With r²SCAN, we obtain for α-BeO an electron effective mass of 0.58 m_e.
With OFR2, we obtain for orthorhombic Al1 B2 Ga1 P4 (No. 38) (remark: doubtful) an electron effective mass of 0.40 m_e.
With r²SCAN, we obtain for NiCo4VS8 (R3m) an electron effective mass of 1.00 m_e.
With PBEsol+D3(BJ), we obtain for rhombohedral Lu1 Mg1 O1 P1 (No. 166) an electron effective mass of 0.33 m_e.